{"formula": "Ba2V3O9", "sg": "P21", "xc": "HSE06", "theoretical least direct gap [eV]": 3.32, "density [g/cm³]": 4.49, "energy above competing phases [meV/atom]": 3}
{"formula": "Cd3Zn2TeSe4", "sg": "Imm2", "xc": "r²SCAN with spin–orbit coupling", "remark": "The undoped crystal's own electrons and holes change the coefficient by 10 μV/K or more up to 10¹⁸ per cm³ at 900 K, and the second set's often at heavier doping and lower temperature too. Those values hang on the gap, and on giving electrons and holes the same relaxation time. r2SCAN usually makes a gap too narrow. HSE06 gives these bands a gap of 1.21 eV", "undoped conductivity over relaxation time (a, 600 K) [×10¹⁸ per Ω m s]": 0.0022, "undoped conductivity over relaxation time (a, 900 K) [×10¹⁸ per Ω m s]": 0.049, "undoped conductivity over relaxation time (b, 600 K) [×10¹⁸ per Ω m s]": 0.0014, "undoped conductivity over relaxation time (b, 900 K) [×10¹⁸ per Ω m s]": 0.032, "undoped conductivity over relaxation time (c, 600 K) [×10¹⁸ per Ω m s]": 0.0015, "undoped conductivity over relaxation time (c, 900 K) [×10¹⁸ per Ω m s]": 0.034}